Crystal  Symmetry  System  Theory  Remark  Result
Hg3SeS2  Cc, #9  -  r²SCAN with spin–orbit coupling  The undoped crystal's own electrons and holes change the coefficient by 10 μV/K or more up to 10¹⁹ per cm³ at 300 K, up to 10²⁰ at 600 K and up to 10²⁰ at 900 K, and the second set's often at heavier doping and lower temperature too. Those values, of which some even have their sign reversed, hang on the overlap, and on giving electrons and holes the same relaxation time. r2SCAN can close a real gap  electrical conductivity per relaxation time σ/τ of the undoped material at 300 K 0.90 ×10¹⁸ per Ω m s; electrical conductivity per relaxation time σ/τ of the undoped material at 600 K 2.3 ×10¹⁸ per Ω m s; electrical conductivity per relaxation time σ/τ of the undoped material at 900 K 4.0 ×10¹⁸ per Ω m s
Ga2BaSe4  Cccm, #66  under biaxial strain of +2.25% in the (010) plane  r2SCAN  -  longest Ba–X distance (X = first-shell neighbor) 3.446 Å; (010) out-of-plane strain -1.580 %
Bi2MnMgCs  P42/mmc, #131  double counting: fixed, kelvin: 600  PBEsol+DMFT at 600 K with a fixed double counting, paramagnetic  -  calculated paramagnetic-phase band gap from dynamical mean-field theory 0.0 eV; max. long-lived local moment mz (DMFT, PM phase) 3.90 Bohr magnetons; maximum instantaneous local moment along a single axis (DMFT) 4.03 Bohr magnetons
Pd4TiHf2As4  Pm, #6  -  r2SCAN  -  DOS at the Fermi level (SOC included) 0.12 per eV per atom
SnCoZr  F-43m, #216  -  r2SCAN  -  magnitude of ms(Co) with SOC 1.21 Bohr magnetons
Pb2B2S5  P41212  -  r²SCAN with spin–orbit coupling  -  valence-band spin splitting 10 meV; valence-band spin-splitting coefficient α 0.11 eV Å; CB spin splitting 64 meV; linear spin-splitting coefficient of the conduction band 0.28 eV Å
Y3O2F5  Pnma, #62  calculated at 600 K  r2SCAN  -  phonon thermal conductivity along the a axis 2.2 W/(m·K); lattice thermal conductivity κl in the b direction 1.4 W/(m·K); κL along c 1.7 W/(m·K)
Pd8CdTe6  P1, #1  widely separated impurity pair  HSE06  doubtful: it includes the strain energy of another functional's geometry  E_int of the pair (< 0 for attraction) 0.109 eV
YLaNBr3  C2/m, #12  -  r²SCAN+rVV10  -  V/N 27.5 Å^3/atom
TcNpCaO6  P-31c, #163  -  r2SCAN  -  saturation magnetisation μ_0M_s 0.37 T
La4O  Pm-3m, #221  -  PBEsol  -  minimum optical phonon frequency ω_min at the Γ point (imaginary modes negative) 78.52 cm-1
SnPbI4  C2/m, #12  -  r²SCAN+rVV10  -  in-plane electron effective mass 0.27 m0; me* (DOS) 0.43 m0; conduction-band effective DOS at 300 K 7.1e+18 per cm³; splitting between the lowest and second-lowest conduction bands 0.50 eV; mh* 1.2 m0; in-plane hole effective mass 1.4 m0